First-principles data

Crystal & Symmetry & System & Functional & Remark & Result \\
\hline
monoclinic Ba$_{2}$BiNbO$_{6}$ & C2/m, no. 12 & - & MACE-MPA-0 (machine-learned potential) & - & formation energy from the elements -2.59 eV per atom \\
monoclinic tantalum pentoxide (Ta$_{2}$O$_{5}$) & Cm, no. 8 & at 600 K & r²SCAN & - & κ$_{ph}$ ∥ a 1.8 W/m-K; phonon thermal conductivity along b 1.5 W/m-K; lattice thermal conductivity κ$_{l}$ in the c direction 2.3 W/m-K \\
monoclinic RbNa$_{2}$PtF$_{8}$ & P2/m, no. 10 & - & r²SCAN shifted to the HSE06 gap & - & n(0) 1.50; optical permittivity ε$_{opt}$ 2.25; index of refraction at 589 nm 1.53; long-wavelength birefringence 0.115; birefringence value (Δn) at λ = 589 nm 0.133; direct absorption edge (α = 1 μm⁻¹) 2.55 eV \\
TaNi7 & Fm-3m & -1.5% uniaxial strain along [110] & SevenNet-0 (machine-learned potential) & - & mean atomic volume 11.6 A^3/atom \\
hexagonal Zr$_{2}$In & P6$_{3}$/mmc, no. 194 & neutral H interstitial defect, 36-atom cell & r²SCAN & - & maximum host-atom displacement 0.065 Å \\
MgBi2Te4 & R-3m & - & BEEF-vdW & - & minimum optical phonon frequency ω$_{min}$ at the Γ point (imaginary modes negative) 25.43 1/cm \\
tetragonal Y$_{3}$Ru$_{2}$ & I4/mmm, no. 139 & - & r²SCAN+rVV10 & - & unscreened Drude plasma frequency ħω_p 4.34 eV; unscreened plasma energy (minimum over polarisation directions) 4.08 eV; lowest-energy plasmon 11.77 eV; plasmonic quality factor −ε$_{1}$/ε$_{2}$ at 633 nm 0.12; solar-weighted absorptance of an optically thick sample 44 %; daylight transmission at 10 nm thickness 31 % \\
monoclinic yttrium tungstate (Y$_{2}$W$_{3}$O$_{12}$) & C2/c, no. 15 & - & r²SCAN & - & magnetic moment per atom 0.00 Bohr magnetons per atom \\
tetragonal Ba$_{2}$AgCuS$_{2}$F$_{2}$ & P$\bar{4}$m2, no. 115 & - & r²SCAN & - & density of states effective mass for electrons 0.41 m₀; conduction band effective density of states N$_{c}$ at 300 K 6.7e+18 cm⁻³; energy offset of the second conduction band from the first 0.58 eV; effective hole mass 1.4 m₀; density of states effective mass of holes 4.2 m₀; N$_{V}$ (300 K) 2.2e+20 cm⁻³ \\
hexagonal MgZrCu & P$\bar{6}$2m, no. 189 & - & r²SCAN & - & unscreened Drude plasma frequency ħω_p 2.50 eV; unscreened plasma energy (minimum over polarisation directions) 2.03 eV; lowest-energy plasmon 13.92 eV; plasmonic quality factor −ε$_{1}$/ε$_{2}$ at 633 nm 0.51; solar-weighted absorptance of an optically thick sample 38 %; daylight transmission at 10 nm thickness 28 % \\
rhombohedral Fe$_{2}$Cr$_{3}$O$_{12}$ & R$\bar{3}$, no. 148 & - & Boltzmann equation in r²SCAN+U & - & mean fractional linewidth ⟨Γ/ω⟩ at T = 300 K from the r2SCAN+U phonon Boltzmann equation 13.1 % \\
monoclinic InIrCl$_{6}$ & C2, no. 5 & - & r²SCAN+rVV10 & - & formation energy relative to the convex hull 0.0 meV atom⁻¹; E$_{coh}$ 3.39 eV per atom; density ρ 4.45 g cm⁻³; SOC-corrected formation energy -1.132 eV per atom \\
orthorhombic Y$_{2}$FeIrO$_{7}$ & Imma, no. 74 & - & r²SCAN+U & - & average Bader volume of Y 12.1 Å^3; average Bader volume of Fe 7.7 Å^3; average Bader volume of Ir 11.7 Å^3; average Bader volume of O 12.4 Å^3 \\
orthorhombic Pr$_{3}$TaO$_{7}$ & Cmcm, no. 63 & - & r²SCAN & 4f levels left out & theoretical change in the smallest direct energy gap per unit volumetric strain 2.79 eV; bulk modulus 132 GPa \\
hexagonal yttrium scandate (YScO$_{3}$) & P6$_{3}$cm, no. 185 & at 600 K & r²SCAN & - & median mean free path of heat-carrying phonons 29 nm; median group velocity of heat-carrying phonons 3.8 km/s; median relaxation time of heat-carrying phonons 6.4 ps \\
tetragonal PdHg(101) deposited on orthorhombic SrSnO$_{3}$(010) & - & - & r²SCAN+rVV10 & this method failed a lab check: work of separation & separation work 1.12 J/m2 \\
AgSn2 & Fm-3m & -0.8% biaxial strain in the (111) plane & GGA-PBEsol & without LO-TO splitting & highest phonon wavenumber at q = 0 (without LO–TO splitting) 121 1/cm \\
monoclinic Hf$_{3}$Zr$_{4}$Co$_{2}$ & C2/m, no. 12 & - & r²SCAN & - & magnetic moment per atom 0.00 Bohr magnetons per atom \\
tetragonal Ti$_{6}$C$_{2}$O & P4$_{2}$/mnm, no. 136 & - & r²SCAN & metallic, and in good metals electrons carry most of the heat & Pugh's ratio B/G 1.62; longitudinal sound velocity 8.68 km/s; transverse speed of sound 5.05 km/s; mean sound speed 5.60 km/s; Debye temp. 713 K; minimum lattice thermal conductivity κ$_{min}$ 1.9 W/m-K \\
triclinic C$_{34}$H$_{26}$ & P$\bar{1}$, no. 2 & - & r²SCAN+rVV10 & - & electron effective mass at 15° from the b axis 1.5 m₀; m$_{e}$* at 20° from the ab-plane normal 5.0 m₀; effective mass m$_{n}$* for electrons 24° away from the a axis 33 m₀ \\
monoclinic NiIrGe$_{2}$ & P2$_{1}$, no. 4 & - & r²SCAN+rVV10 & - & magnetic moment per atom 0.00 Bohr magnetons per atom \\
orthorhombic Sr$_{2}$MgBi$_{2}$ & Cmc2$_{1}$, no. 36 & holes in the valence band & r²SCAN with spin–orbit coupling & The undoped crystal's own electrons and holes change the coefficient by 10 μV/K or more up to 10¹⁸ per cm³ at 600 K and up to 10¹⁹ at 900 K, and the second set's often at heavier doping and lower temperature too. Those values hang on the gap, and on giving electrons and holes the same relaxation time. r2SCAN usually makes a gap too narrow. HSE06 gives these bands a gap of 0.47 eV & Seebeck coefficient α for a doping density of 1e+19/cm³ at 900 K 337 μV K⁻¹; Seebeck coefficient α for a doping density of 1e+20/cm³ at 900 K 192 μV K⁻¹; Seebeck coefficient α for a doping density of 1e+21/cm³ at 900 K 58 μV K⁻¹ \\
benitoite-type TlGe$_{3}$TaO$_{9}$ & - & - & r²SCAN & - & ordinary refractive index 1.831; refractive index for light polarized along the c axis 1.852 \\
Cu3VTe3Se & R3m & - & r²SCAN & signs depend on the cell's orientation & ionic contribution to the Pockels coefficient r$_{33}$ -0.57 pm/V; ionic contribution to the Pockels coefficient r$_{22}$ 0.45 pm/V; ionic contribution to the Pockels coefficient r$_{13}$ 0.47 pm/V; ionic contribution to the Pockels coefficient r$_{51}$ 0.07 pm/V \\